First-principles data

formula	symmetry	case	functional	remark	specific surface energy [J/m2]
intermetallic Co<sub>4</sub>Cu<sub>3</sub> (11-20) surface	R-3m	3.7 Å thick film	PBEsol	-	2.48
Nd3Tb3CrBiTe	P-6	(11-20) surface	r2SCAN	-	0.85
RbGeB<sub>3</sub>O<sub>7</sub> (120) surface	Pna2<sub>1</sub>	-	r2SCAN	perhaps lowered by a distortion	0.45
strontium niobium oxide (Sr<sub>5</sub>Nb<sub>4</sub>O<sub>15</sub>)	P-3m1	(0001) facet	r2SCAN	-	0.90
zinc titanium nitride (ZnTi<sub>4</sub>N<sub>3</sub>)	P6<sub>3</sub>/mmc	(10-12) facet	r2SCAN	-	1.97
Cs2Au	I4/mmm	(107) surface	r2SCAN+rVV10	-	0.17
bismuth scandium tungsten oxide (BiScWO<sub>6</sub>)	P-31c	(10-10) facet, top layer Sc (out of ScW), then 2 O, 2 O, W (out of ScW) and 2 O	r2SCAN	-	0.88
intermetallic MnNi<sub>2</sub> (001) surface	C2/m	-	r2SCAN	-	2.23
intermetallic Ru<sub>3</sub>Ir (11-20) surface	P-6m2	4.0 Å thick film	PET-OMat-S (machine-learned potential)	-	3.07
TiNi2Si3	I4/mmm	(101) surface, 11.0 Å film	r2SCAN+rVV10	doubtful: it includes the strain energy of another functional's geometry	2.20
ZrSeS<sub>2</sub> (001) surface	P2<sub>1</sub>/m	-	r2SCAN+rVV10	-	0.17
MgHgGe<sub>2</sub>P<sub>4</sub> (102) surface	I-4	-	r2SCAN+rVV10	-	0.89